DFT results

Ag<sub>2</sub>GaBO<sub>4</sub> (space group I-4, tetragonal) by DFT (r2SCAN) (remark: signs depend on the cell's orientation) → ions' part of the Pockels coefficient (r63) 1.56 pm/V, ions' part of the Pockels coefficient (r41) 0.63 pm/V, ions' part of the Pockels coefficient (r13) 0.81 pm/V, ions' part of the Pockels coefficient (r51) 0.38 pm/V
Ag<sub>2</sub>FeSnS<sub>4</sub> (space group Fmm2, orthorhombic) by HSEsol → largest spin moment on one atom 3.418 μB